First-principles data

At the DFT-PBEsol level, L12 Fe3Ga in Pm-3m, cubic shows a net magnetic moment per formula unit of 6.86 μB. According to DFT (r2SCAN), V4CrRh in Pmma, orthorhombic has a total spin moment of 0.00 μB per formula unit. According to DFT (r2SCAN), NbW2Fe9 in R-3m has a net moment per formula unit of 20.78 μB. At the DFT-PBEsol level, LiBe4 in P-3m1, trigonal shows a total magnetic moment of 0.00 μB per formula unit.